formula  symmetry  theory  result
Ga4Li4S4Se3Te  P1, No. 1  PET-OMat-S (machine-learned potential)  volume of the conventional unit cell 366.8 Å³; number of formula units Z 1
GeMg4O4Se4Sn  Cm, No. 8  SevenNet-l3i5 (machine-learned potential)  volume of the conventional unit cell 608.3 Å³; number of formula units Z 2
Ni7Pt4Te  I4/mmm, No. 139  r2SCAN  volume of the conventional unit cell (Z = 4) 689.3 Å³
titanium dioxide (TiO2)  Pnma, No. 62  PBE  volume of the conventional unit cell (12 atoms) 204.5 Å³; volume per atom 17.04 Å³